First-principles data

| Compound | Symmetry | Functional | Result |
|---|---|---|---|
| TlFeCl5 | P-1 | r2SCAN+U+rVV10 | magnitude of m$_s$(Fe) with SOC 3.87 Bohr magnetons |
| CmSbBr$_6$ | C2 | r2SCAN+rVV10 | absolute local spin moment on curium including SOC 6.58 Bohr magnetons; total spin moment M$_{spin}$ with spin–orbit coupling (SOC) 6.84 μB per formula unit |
| LiAc$_3$Ru$_2$O$_9$ | P$\bar{3}$m1 | r2SCAN meta-GGA | magnitude of m$_s$(Ru) with SOC 1.10 Bohr magnetons; total spin moment M$_{spin}$ with spin–orbit coupling (SOC) 3.99 μB per formula unit |
| Ce$_4$C$_2$I$_2$Br$_3$ | C2/m | r2SCAN+rVV10 | magnitude of m$_s$(Ce) with SOC 0.96 Bohr magnetons; total spin moment M$_{spin}$ with spin–orbit coupling (SOC) 0.19 μB per formula unit |
| MnPt3Sb8 | R-3 | r2SCAN meta-GGA | magnitude of m$_s$(Mn) with SOC 3.51 Bohr magnetons |
| Cs$_2$Pu$_3$O$_8$(TeO$_3$)$_2$ | P$\bar{1}$ | r2SCAN+U | magnitude of m$_s$(Pu) with SOC 1.56 Bohr magnetons; total spin moment M$_{spin}$ with spin–orbit coupling (SOC) 5.62 μB per formula unit |
| Mn$_2$Ni$_5$Pt | Pbam | r2SCAN meta-GGA | magnitude of m$_s$(Mn) with SOC 3.62 Bohr magnetons; magnitude of m$_s$(Ni) with SOC 0.78 Bohr magnetons; magnitude of m$_s$(Pt) with SOC 0.26 Bohr magnetons; total spin moment M$_{spin}$ with spin–orbit coupling (SOC) 11.06 μB per formula unit |
| YbTaRu$_2$ | P4/mmm | r2SCAN meta-GGA | magnitude of m$_s$(Yb) with SOC 0.32 Bohr magnetons |
| Ba$_3$EuTa$_2$O$_9$ | P$\bar{3}$m1 | r2SCAN meta-GGA | magnitude of m$_s$(Eu) with SOC 6.41 Bohr magnetons; total spin moment M$_{spin}$ with spin–orbit coupling (SOC) 6.95 μB per formula unit |
| Mg2MnAu8 | C2/m | r2SCAN meta-GGA | magnitude of m$_s$(Mn) with SOC 4.31 Bohr magnetons; total spin moment M$_{spin}$ with spin–orbit coupling (SOC) 4.42 μB per formula unit |
| RuPt$_4$ | I4/m | r2SCAN meta-GGA | magnitude of m$_s$(Ru) with SOC 0.53 Bohr magnetons; total spin moment M$_{spin}$ with spin–orbit coupling (SOC) 0.77 μB per formula unit |
| CoNi$_2$Ir | Pmm2 | r2SCAN meta-GGA | magnitude of m$_s$(Co) with SOC 2.14 Bohr magnetons; magnitude of m$_s$(Ir) with SOC 0.74 Bohr magnetons; total spin moment M$_{spin}$ with spin–orbit coupling (SOC) 4.24 μB per formula unit |
| Na$_3$CrV$_2$Te$_6$ | C2/m | r2SCAN+rVV10 | magnitude of m$_s$(Cr) with SOC 3.22 Bohr magnetons; magnitude of m$_s$(V) with SOC 2.19 Bohr magnetons; magnitude of m$_s$(Te) with SOC 0.14 Bohr magnetons; total spin moment M$_{spin}$ with spin–orbit coupling (SOC) 7.19 μB per formula unit |
| RbAmGeS4 | P21 | r2SCAN+rVV10 | magnitude of m$_s$(Am) with SOC 5.69 Bohr magnetons; total spin moment M$_{spin}$ with spin–orbit coupling (SOC) 5.85 μB per formula unit |
| BiMnGeO$_5$ | C2/c | r2SCAN+U | magnitude of m$_s$(Mn) with SOC 3.32 Bohr magnetons |
| Ag$_2$PbMnF$_8$ | P2/m | r2SCAN+U | magnitude of m$_s$(Mn) with SOC 2.59 Bohr magnetons |
| BiCuF$_6$ | C2/m | r2SCAN+U+rVV10 | magnitude of m$_s$(Cu) with SOC 1.20 Bohr magnetons |
| NpPu2F11 | Ibam | r2SCAN+U | magnitude of m$_s$(Np) with SOC 2.54 Bohr magnetons; magnitude of m$_s$(Pu) with SOC 3.77 Bohr magnetons; total spin moment M$_{spin}$ with spin–orbit coupling (SOC) 11.54 μB per formula unit |
| LiGaUCl$_6$ | P$\bar{3}$1c | r2SCAN+U | magnitude of m$_s$(U) with SOC 1.77 Bohr magnetons; total spin moment M$_{spin}$ with spin–orbit coupling (SOC) 1.90 μB per formula unit |
| HfFeRhSn | F$\bar{4}$3m | r2SCAN meta-GGA | magnitude of m$_s$(Fe) with SOC 2.09 Bohr magnetons |
| NiTeS | Pmn21 | r2SCAN meta-GGA | magnitude of m$_s$(Ni) with SOC 1.07 Bohr magnetons |
| Ba$_6$AuGa$_2$N | P2$_1$/c | r2SCAN meta-GGA | magnitude of m$_s$(Ga) with SOC 0.44 Bohr magnetons; total spin moment M$_{spin}$ with spin–orbit coupling (SOC) 2.00 μB per formula unit |
| CsInUTe$_3$ | P2$_1$/m | r2SCAN+rVV10 | magnitude of m$_s$(U) with SOC 2.30 Bohr magnetons; total spin moment M$_{spin}$ with spin–orbit coupling (SOC) 2.33 μB per formula unit |
| B1 O3 Pu1 | P2<sub>1</sub>/m | r2SCAN meta-GGA | magnitude of m$_s$(Pu) with SOC 4.28 Bohr magnetons; total spin moment M$_{spin}$ with spin–orbit coupling (SOC) 4.85 μB per formula unit |